Within a photodiode's simulation (drift-diffusion, with HSE06's gap and AMSET on r²SCAN's bands), SnMgN$_2$ (Pbam) (wavelength: 470, thickness: 500, diameter: 20, bias: 1.2, gap: HSE06, bands: semilocal) is found to have a photodiode 3 dB bandwidth of 27.90 GHz, a quantum efficiency at a wavelength of 470 nm of 97 %, a η × f$_{3dB}$ of 27.13 GHz and a photocurrent density at saturation of 5482.3 A/cm².

Within a photodiode's simulation (drift-diffusion, with HSE06's gap and carriers and r²SCAN's spectrum), LaSrLiF$_6$ (P3) (wavelength: 193, thickness: 1000, diameter: 30, bias: 2, gap: HSE06, bands: hse06) (remark: for evenly absorbed light, since the calculation absorbs none) is found to have a photodiode 3 dB bandwidth of 0.65 GHz and a photocurrent density at saturation of 566.7 A/cm².